AlTaO4 in C2/m, No. 12 was studied in DFT (r2SCAN), where its volume of the unit cell (24 atoms) equals 282.0 Å³.